{"compound": "BaMgIn", "space_group": "Pnma", "method": "r2SCAN", "reflectance at 450 nm [%]": 53, "reflectance at 550 nm [%]": 49, "reflectance at 633 nm [%]": 54, "reflectance at 650 nm [%]": 55}
{"compound": "W2MoAl", "space_group": "P42/mmc", "method": "r2SCAN", "reflectance at 450 nm [%]": 55, "reflectance at 550 nm [%]": 58, "reflectance at 633 nm [%]": 57, "reflectance at 650 nm [%]": 57}
{"compound": "V₄GaC₂S", "space_group": "P6̄m2, No. 187", "method": "r2SCAN", "reflectance at 450 nm [%]": 48, "reflectance at 550 nm [%]": 52, "reflectance at 633 nm [%]": 49, "reflectance at 650 nm [%]": 48}
{"compound": "FePdPtAg", "space_group": "P4mm, No. 99", "method": "r2SCAN", "reflectance at 450 nm [%]": 62, "reflectance at 550 nm [%]": 57, "reflectance at 633 nm [%]": 59, "reflectance at 650 nm [%]": 60}
{"compound": "LiYbPd₂Sn₄", "space_group": "Amm2, No. 38", "method": "r2SCAN", "reflectance at 450 nm [%]": 51, "reflectance at 550 nm [%]": 55, "reflectance at 633 nm [%]": 53, "reflectance at 650 nm [%]": 53}
{"compound": "Zr4InC2P", "space_group": "P-6m2", "method": "r2SCAN", "reflectance at 450 nm [%]": 43, "reflectance at 550 nm [%]": 45, "reflectance at 633 nm [%]": 46, "reflectance at 650 nm [%]": 46}
{"compound": "Ba₂AgZn₃Ga₄", "space_group": "P4̄m2, No. 115", "method": "r2SCAN", "reflectance at 450 nm [%]": 53, "reflectance at 550 nm [%]": 53, "reflectance at 633 nm [%]": 60, "reflectance at 650 nm [%]": 61}
{"compound": "La₂Au₄AlSi₃", "space_group": "P4̄m2, No. 115", "method": "r2SCAN", "reflectance at 450 nm [%]": 52, "reflectance at 550 nm [%]": 51, "reflectance at 633 nm [%]": 48, "reflectance at 650 nm [%]": 48}